DFT results

| Compound | Space group | Method | B/G | Longitudinal sound velocity [km/s] | v_t [km/s] | v_m [km/s] | Θ_D [K] | Glass limit of κ_lat [W m-1 K-1] |
|---|---|---|---|---|---|---|---|---|
| Ba2LaCr2TaO8 | #123 | r2SCAN+U | 1.48 | 6.05 | 3.61 | 3.99 | 497 | 1.3 |